compound & space group & theory & electrons per atom (filled shells, La 5d) & band centre from the Fermi level (filled shells, La 5d) [eV] & electrons per atom (filled shells, La 4f) & band centre from the Fermi level (filled shells, La 4f) [eV] & electrons per atom (filled shells, Y 4d) & band centre from the Fermi level (filled shells, Y 4d) [eV] \\
\hline
La₂RuY₂ & #12 & r²SCAN & 2.3 & -1.56 & 0.2 & -1.60 & 1.8 & -1.29 \\